Calculated properties

With r2SCAN+rVV10 shifted to the HSE06 gap, we obtain for Rb2ZnSbH [P21/m] a calculated onset energy in excess of the band gap Eg of 0.08 eV, a threshold energy for direct absorption of 10 per micrometer of 2.41 eV, an absorption coefficient at 589 nm from direct transitions of 0.00 per μm and a maximum theoretical PV efficiency for a 0.5-micrometer-thick absorber (direct absorption only) of 15.7 %.

Calculations on the thallium mercury selenide Tl2Hg3Se4 [C2/c] with r2SCAN+rVV10 shifted to the HSE06 gap yield a calculated onset energy in excess of the band gap Eg of 0.38 eV, a threshold energy for direct absorption of 10 per micrometer of 2.42 eV, an absorption coefficient at 589 nm from direct transitions of 0.90 per μm and a maximum theoretical PV efficiency for a 0.5-micrometer-thick absorber (direct absorption only) of 17.8 %.

With r2SCAN+rVV10 shifted to the HSE06 gap, we obtain for the lithium barium lanthanum selenide LiBaLaSe3 [Cmcm] a calculated onset energy in excess of the band gap Eg of 0.49 eV, a threshold energy for direct absorption of 10 per micrometer of 3.77 eV, an absorption coefficient at 589 nm from direct transitions of 0.00 per μm and a maximum theoretical PV efficiency for a 0.5-micrometer-thick absorber (direct absorption only) of 5.1 %.

With r2SCAN+rVV10 shifted to the HSE06 gap, we obtain for the potassium cadmium telluride K6CdTe4 [P63mc] a calculated onset energy in excess of the band gap Eg of 0.14 eV, a threshold energy for direct absorption of 10 per micrometer of 3.55 eV, an absorption coefficient at 589 nm from direct transitions of 0.00 per μm and a maximum theoretical PV efficiency for a 0.5-micrometer-thick absorber (direct absorption only) of 12.0 %.

With r2SCAN shifted to the HSE06 gap + SOC, we obtain for ThH2Po [Pmmn] a calculated onset energy in excess of the band gap Eg of 0.26 eV, a threshold energy for direct absorption of 10 per micrometer of 1.81 eV, an absorption coefficient at 589 nm from direct transitions of 32 per μm and a maximum theoretical PV efficiency for a 0.5-micrometer-thick absorber (direct absorption only) of 10.3 %.

Calculations on CuBiGe2O6 [C2/c] with r2SCAN shifted to the HSE06 gap yield a calculated onset energy in excess of the band gap Eg of 0.06 eV, a threshold energy for direct absorption of 10 per micrometer of 3.78 eV, an absorption coefficient at 589 nm from direct transitions of 0.00 per μm and a maximum theoretical PV efficiency for a 0.5-micrometer-thick absorber (direct absorption only) of 7.7 %.

With r2SCAN shifted to the HSE06 gap, we obtain for Sc2Ni2BiSb [Pm] a calculated onset energy in excess of the band gap Eg of 0.92 eV, a threshold energy for direct absorption of 10 per micrometer of 1.31 eV, an absorption coefficient at 589 nm from direct transitions of 45 per μm and a maximum theoretical PV efficiency for a 0.5-micrometer-thick absorber (direct absorption only) of 3.0 %.

With r2SCAN+U+rVV10 shifted to the HSE06 gap, we obtain for the tin vanadium chloride SnVCl6 [P-31c] a calculated onset energy in excess of the band gap Eg of 0.15 eV, a threshold energy for direct absorption of 10 per micrometer of 2.22 eV, an absorption coefficient at 589 nm from direct transitions of 1.5 per μm and a maximum theoretical PV efficiency for a 0.5-micrometer-thick absorber (direct absorption only) of 14.7 %.

With r2SCAN+rVV10 shifted to the HSE06 gap, we obtain for VC10N2H8F3 [I222] a calculated onset energy in excess of the band gap Eg of 0.01 eV, a threshold energy for direct absorption of 10 per micrometer of 3.24 eV, an absorption coefficient at 589 nm from direct transitions of 0.00 per μm and a maximum theoretical PV efficiency for a 0.5-micrometer-thick absorber (direct absorption only) of 6.2 %.

With r2SCAN shifted to the HSE06 gap, we obtain for the potassium barium rhodium oxide KBaRhO3 [C2/m] a calculated onset energy in excess of the band gap Eg of 0.34 eV, a threshold energy for direct absorption of 10 per micrometer of 2.92 eV, an absorption coefficient at 589 nm from direct transitions of 0.21 per μm and a maximum theoretical PV efficiency for a 0.5-micrometer-thick absorber (direct absorption only) of 12.4 %.

With r2SCAN+rVV10 shifted to the HSE06 gap, we obtain for PtTi3S8 [R-3m] a calculated onset energy in excess of the band gap Eg of 0.00 eV, a threshold energy for direct absorption of 10 per micrometer of 1.33 eV, an absorption coefficient at 589 nm from direct transitions of 19 per μm and a maximum theoretical PV efficiency for a 0.5-micrometer-thick absorber (direct absorption only) of 25.6 %.

With r2SCAN shifted to the HSE06 gap, we obtain for the silver beryllium fluoride Ag4BeF6 [Cc] a calculated onset energy in excess of the band gap Eg of 0.46 eV, a threshold energy for direct absorption of 10 per micrometer of 3.81 eV, an absorption coefficient at 589 nm from direct transitions of 0.00 per μm and a maximum theoretical PV efficiency for a 0.5-micrometer-thick absorber (direct absorption only) of 7.5 %.

Calculations on Ba3SbBO3 [P63/mmc] with r2SCAN+rVV10 shifted to the HSE06 gap yield a calculated onset energy in excess of the band gap Eg of 0.15 eV, a threshold energy for direct absorption of 10 per micrometer of 2.72 eV, an absorption coefficient at 589 nm from direct transitions of 0.00 per μm and a maximum theoretical PV efficiency for a 0.5-micrometer-thick absorber (direct absorption only) of 11.9 %.

Calculations on the strontium chromium americium oxide Sr2CrAmO6 [P21/c] with r2SCAN+U shifted to the HSE06 gap yield a calculated onset energy in excess of the band gap Eg of 0.04 eV, a threshold energy for direct absorption of 10 per micrometer of 1.94 eV, an absorption coefficient at 589 nm from direct transitions of 22 per μm and a maximum theoretical PV efficiency for a 0.5-micrometer-thick absorber (direct absorption only) of 25.2 %.

Calculations on NdP5 [P21/m] with r2SCAN shifted to the HSE06 gap (remark: 4f levels left out) yield a calculated onset energy in excess of the band gap Eg of 0.90 eV, a threshold energy for direct absorption of 10 per micrometer of 2.22 eV, an absorption coefficient at 589 nm from direct transitions of 8.1 per μm and a maximum theoretical PV efficiency for a 0.5-micrometer-thick absorber (direct absorption only) of 7.2 %.

With r2SCAN shifted to the HSE06 gap, we obtain for MnNdPO [P4/nmm] (remark: 4f levels left out) a calculated onset energy in excess of the band gap Eg of 0.15 eV, a threshold energy for direct absorption of 10 per micrometer of 2.42 eV, an absorption coefficient at 589 nm from direct transitions of 7.2 per μm and a maximum theoretical PV efficiency for a 0.5-micrometer-thick absorber (direct absorption only) of 23.0 %.

With r2SCAN shifted to the HSE06 gap, we obtain for silver gallium disulfide [Pna21] a calculated onset energy in excess of the band gap Eg of 0.11 eV, a threshold energy for direct absorption of 10 per micrometer of 3.71 eV, an absorption coefficient at 589 nm from direct transitions of 0.00 per μm and a maximum theoretical PV efficiency for a 0.5-micrometer-thick absorber (direct absorption only) of 12.6 %.

Calculations on Na3Y2UTe6 [C2/m] with r2SCAN+rVV10 shifted to the HSE06 gap yield a calculated onset energy in excess of the band gap Eg of 0.02 eV, a threshold energy for direct absorption of 10 per micrometer of 3.51 eV, an absorption coefficient at 589 nm from direct transitions of 3.2 per μm and a maximum theoretical PV efficiency for a 0.5-micrometer-thick absorber (direct absorption only) of 30.5 %.

Calculations on C15H23NO5 [P1] with r2SCAN+rVV10 shifted to the HSE06 gap yield a calculated onset energy in excess of the band gap Eg of 0.02 eV, a threshold energy for direct absorption of 10 per micrometer of 3.21 eV, an absorption coefficient at 589 nm from direct transitions of 0.00 per μm and a maximum theoretical PV efficiency for a 0.5-micrometer-thick absorber (direct absorption only) of 2.7 %.

Calculations on cadmium monoantimonide [Pbca] with r2SCAN+rVV10 shifted to the HSE06 gap yield a calculated onset energy in excess of the band gap Eg of 0.35 eV, a threshold energy for direct absorption of 10 per micrometer of 1.37 eV, an absorption coefficient at 589 nm from direct transitions of 46 per μm and a maximum theoretical PV efficiency for a 0.5-micrometer-thick absorber (direct absorption only) of 12.8 %.

With r2SCAN+rVV10 shifted to the HSE06 gap, we obtain for YTeBr [Pmmn] a calculated onset energy in excess of the band gap Eg of 0.81 eV, a threshold energy for direct absorption of 10 per micrometer of 3.05 eV, an absorption coefficient at 589 nm from direct transitions of 0.00 per μm and a maximum theoretical PV efficiency for a 0.5-micrometer-thick absorber (direct absorption only) of 5.3 %.

With r2SCAN+U+rVV10 shifted to the HSE06 gap, we obtain for the potassium copper iron chloride KCuFeCl5 [C2/c] a calculated onset energy in excess of the band gap Eg of 0.06 eV, a threshold energy for direct absorption of 10 per micrometer of 1.02 eV, an absorption coefficient at 589 nm from direct transitions of 1.6 per μm and a maximum theoretical PV efficiency for a 0.5-micrometer-thick absorber (direct absorption only) of 26.5 %.

With r2SCAN shifted to the HSE06 gap, we obtain for CrLuPoO6 [P-31c] a calculated onset energy in excess of the band gap Eg of 0.17 eV, a threshold energy for direct absorption of 10 per micrometer of 2.20 eV, an absorption coefficient at 589 nm from direct transitions of 4.2 per μm and a maximum theoretical PV efficiency for a 0.5-micrometer-thick absorber (direct absorption only) of 20.0 %.

With r2SCAN shifted to the HSE06 gap, we obtain for the sodium cadmium oxide Na2CdO2 [P21/c] a calculated onset energy in excess of the band gap Eg of 0.06 eV, a threshold energy for direct absorption of 10 per micrometer of 3.04 eV, an absorption coefficient at 589 nm from direct transitions of 0.00 per μm and a maximum theoretical PV efficiency for a 0.5-micrometer-thick absorber (direct absorption only) of 15.3 %.